DFT (r2SCAN) predicts that Al3 Cu1 Sc2 (P6<sub>3</sub>/mmc) has a reflectance (450 nm) of 49 %, a reflectance (550 nm) of 54 %, a reflectance (633 nm) of 56 % and a reflectance (650 nm) of 56 %.

DFT (PBEsol) predicts that C3 Si2 Zr1 (Pmm2) has a shear modulus (Hill average) of 60.32 GPa, a Young's modulus (Hill average) of 163.1 GPa, a Poisson's ratio (Hill average) of 0.352, a longitudinal speed of sound in a polycrystal of 7.943 km/s, a transverse speed of sound in a polycrystal of 3.797 km/s and an elastic Debye temperature of 553.2 K.

r2SCAN with HSE06 band edges gives Mg at the Al position (Mg<sub>Al</sub>) in alpha-cuprous aluminum chloride (remark: further charges may be stable) a unpaired electrons (charge 0) of 1 and a unpaired electrons (charge -1) of 0.00.

DD-RSH-CAM gives the O self-interstitial (O<sub>i</sub>) in V<sub>2</sub>O<sub>5</sub> (vanadia) (C2/m) a transition level above valence band (+4/+2) of 1.27 eV, a transition level below conduction band (+4/+2) of 3.04 eV, a transition level above valence band (+2/0) of 2.82 eV, a transition level below conduction band (+2/0) of 1.49 eV, a transition level above valence band (0/-2) of 3.78 eV and a transition level below conduction band (0/-2) of 0.53 eV.

r2SCAN (on a learned potential's structures, which DFT didn't relax again where its forces were small, with any size correction from that potential's own relaxations) gives In2 O7 Pt2 (Fd-3m) (ion: Cu, by: interstitial, directions: 1) a migration barrier for interstitial Cu along the easiest path of 1.989 eV.

DFT (r2SCAN) gives C4 La1 N8 Rb1 Si1 (I-4) an electron density of states mass of 18 m_e, an effective density of conduction states at 300 K of 1.9e+21 per cm³, a distance to the next conduction band of 0.00 eV, a hole mass of 5.2 m_e, a hole density of states mass of 8.7 m_e and an effective density of valence states at 300 K of 6.4e+20 per cm³.

DFT (PBEsol) predicts that Au2 F8 Mg1 (I422) has a median energy of the optical transitions of 6.626 eV and a hole mass (harmonic mean over directions) of 2.004 m_e.

DFT (r2SCAN) predicts that Cr4 Se8 Sn1 (F-43m) has a sizes of spin moments (with spin-orbit coupling, Cr) of 2.92 μB and a net spin moment (with spin-orbit coupling) of 11.95 μB per formula unit.

optB86b-vdW predicts that H2 Mg7 O16 Si4 (C2) has an isotropic shear modulus of 90.2 GPa, an isotropic Young's modulus of 222 GPa and an isotropic Poisson's ratio of 0.233.

r2SCAN+rVV10 predicts that Ag2 Se3 U1 (P2<sub>1</sub>/m) has an energy of formation of -0.79 eV per atom.

r2SCAN+SOC predicts that p-type carriers in Bi2 O10 S1 Te2 (C2/c) (remark: The holes are so heavy that they may hop rather than move in bands, which the calculation assumes) has a highest power factor over relaxation time (300 K) of 6.9 ×10¹⁰ W/(m K² s), a highest power factor over relaxation time (600 K) of 11 ×10¹⁰ W/(m K² s) and a highest power factor over relaxation time (900 K) of 12 ×10¹⁰ W/(m K² s).

hybrid DFT (HSE06) predicts that Ag3 Cl2 F6 Rh1 (C2/m) has a computed gap of one spin of 3.32 eV.